formula  space group  functional  remark  result
K2CoMnSe4  C222  DFT (r2SCAN)  -  total spin moment 0.00 μB/formula unit
Y3PtZn3  Imm2  DFT (r2SCAN)  -  total spin moment 0.45 μB per formula unit
Rb4SeS3  Cmmm  r2SCAN+rVV10  -  total magnetic moment 0.00 μB/formula unit
NaLiW2N2F8  P-4  DFT (r2SCAN)  -  magnetic moment 0.00 μB/formula unit
Ag15CuCd8Ge8OSe31  P1  HSEsol  -  net magnetic moment 0.00 μB per formula unit
CuRhTeSe3  Pm  DFT (r2SCAN)  -  magnetic moment per formula unit 0.00 μB
Na2V2O3F2  C2/m  DFT (r2SCAN)  -  magnetic moment per formula unit 0.00 μB
InGa3N4  Pmc21  r2SCANh  -  net magnetic moment 0.00 μB/formula unit
Hg4Te3S  Pmn21  r2SCAN+rVV10  -  net magnetic moment 0.00 μB/formula unit
UNiSb2  P4/nmm  vdW-DF2  other calculations of this phase find no net moment  total magnetic moment per formula unit 1.70 Bohr magnetons
Ba3Mg4Cu11  P-3m1  DFT (r2SCAN)  -  total magnetic moment 0.80 μB/formula unit
Cu2Sb-type Mn2Sb  -  DFT (PBEsol)  not the ground state  magnetic moment 5.45 μB per formula unit
Ru3Co2Cu  Amm2  hybrid DFT (HSE06)  another spin order may be lower  total magnetization 4.79 μB per formula unit
Pt3Pb2Se2  R-3m  DFT (r2SCAN)  -  net magnetic moment 0.00 μB/formula unit
Ag3WO3F3  R3  DFT (r2SCAN)  -  magnetic moment 0.00 μB/formula unit
Y4BSe3  R-3m  DFT (r2SCAN)  the magnetic order is undecided  total spin moment 0.43 μB/formula unit
CuNi4O5  Cmcm  r2SCAN+rVV10  -  magnetic moment 0.00 μB/formula unit
Zr2Co3Ru  R-3m  DFT (r2SCAN)  -  total spin moment 3.82 μB per formula unit
Fe3Co3Pd4  P3m1  hybrid DFT (HSE06)  another spin order may be lower  total magnetic moment per formula unit 17.23 Bohr magnetons
Fe4Pd4Ni  I4/mmm  HISS  another spin order may be lower  total magnetic moment per formula unit 15.08 μB
MoReN  P3m1  DFT (r2SCAN)  -  total magnetic moment per formula unit 0.00 μB
FeNi2  Pnma  DFT-LDA  -  magnetic moment per formula unit 3.89 μB
BaMnPSb  I4/mmm  DFT (PBEsol)  -  total spin moment 0.00 μB/formula unit
Hg7O6Cl2  P-1  r2SCAN+rVV10  -  total magnetization 0.00 μB per formula unit
Ti2O3  C2/c  r2SCAN+U  the magnetic order is undecided  net moment per formula unit 0.00 μB
Sc3Rh2In3  P-62m  r2SCAN+rVV10  -  net magnetic moment 0.00 μB/formula unit
La2FeAlO6  P4/mmm  DFT (PBE)  another spin order may be lower  net moment per formula unit 2.46 μB
NbCr4C5  R-3m  MS2  another spin order may be lower  magnetic moment 6.94 μB/formula unit
Sc3Zn2Ga  P-3m1  DFT (r2SCAN)  -  magnetic moment 0.00 μB per formula unit
ZrV2S3Se3  P3m1  M06-SX  another spin order may be lower  total magnetic moment 2.07 μB per formula unit
Ni2CoTe2  C2  DFT (r2SCAN)  -  magnetic moment per formula unit 0.00 μB
InTi2AlSb4  R3m  HISS  another spin order may be lower  magnetic moment 2.39 μB/formula unit